Simulation summary

NaAlPo₂ (I4/mcm, no. 140) by DFT (LDA) (remark: doubtful) => average high-frequency dielectric constant 10.27, directionally averaged long-wavelength refractive index 3.205
FeCoSb4 (P2/m) by DFT-r2SCAN => ΔEf 0.00 eV per atom